Computed values

Compound & Space group & System & Theory & Calculated band gap E_g [eV] & lab value \\
\hline
Ba1 Li1 S1 Sc1 Se2 & Cmcm & +1% (100) biaxial strain & GW (G0W0 from r²SCAN) & 2.61 & - \\
Ni2 Pt1 Si4 Ti1 & Pm & -3% strain along the [001] axis, no transverse cell relaxation & LAK & 0.00 & - \\
zinc-blende InSb & F-43m & -1% uniaxial strain along [110] & LAK & 0.00 & unstrained InSb (sphalerite, F-43m): band gap 0.17 eV (300 K, direct) \\
Ba1 I1 S1 & Immm & - & HSE06 & 3.24 & - \\
Ga3 Ge1 La2 Ni4 & P-4m2 & - & r²SCAN & 0.00 & - \\
Br1 Cs2 F6 W1 & C2/m & - & HSE06 & 2.10 & - \\
Ag5 Pt1 & P4/mmm & - & SCAN & 0.00 & - \\
Cs4 Mn15 S21 & C2/m & - & r²SCAN & 0.00 & - \\